DFT results

Formula & Symmetry & Theory & Electron-phonon contribution to the band gap temperature coefficient at 300 K (fixed lattice) [meV/K] & Fixed-lattice el-ph contribution to ΔEg(ZPR) [meV] & Explicit electron-phonon contribution to the Eg shift at 300 K (zero-point plus thermal) [meV] \\
\hline
monoclinic SrBa₅O₆ & C2/m, #12 & r²SCAN & -0.21 & -320 & -325 \\